Calculated properties

FeRh<sub>5</sub>Ti<sub>4</sub> (space group P4/mmm, no. 123) by r2SCAN meta-GGA => net spin moment 0.3 Bohr magnetons per atom
F<sub>6</sub>HgIn<sub>2</sub>Mn (space group Fm-3m, no. 225) by PBEsol+U => net spin moment 0.5 Bohr magnetons per atom
Al<sub>2</sub>Co<sub>4</sub>FeW (space group R-3m, no. 166) by LAK => net spin moment 1.0 Bohr magnetons per atom
magnesium metaborate (space group P2<sub>1</sub>, no. 4) by r2SCAN meta-GGA => net spin moment 0.0 Bohr magnetons per atom
LaRhSb (space group Pnma, no. 62) by r2SCAN meta-GGA => net spin moment 0.0 Bohr magnetons per atom
GaN<sub>4</sub>Zr<sub>4</sub> (space group P4mm, no. 99) by r2SCAN meta-GGA => net spin moment 0.0 Bohr magnetons per atom
N<sub>3</sub>ThV (space group R3c, no. 161) by r2SCAN meta-GGA => net spin moment 0.0 Bohr magnetons per atom
CuFeO<sub>4</sub>Sr<sub>2</sub> (space group C2/m, no. 12) by r2SCAN+rVV10 => net spin moment 0.0 Bohr magnetons per atom
Cs2PuO3 (space group Cmc21) by r2SCAN+U => net spin moment 0.0 Bohr magnetons per atom
BiGa<sub>2</sub>Te<sub>4</sub> (space group P4/nnc, no. 126) by r2SCAN+rVV10 => net spin moment 0.0 Bohr magnetons per atom
AgCuGeHgTe<sub>4</sub> (space group I-4, no. 82) by r2SCAN+rVV10 => net spin moment 0.0 Bohr magnetons per atom
Fe<sub>15</sub>Ga<sub>8</sub>Hf<sub>6</sub> (space group Fm-3m, no. 225) by r2SCAN meta-GGA => net spin moment 0.8 Bohr magnetons per atom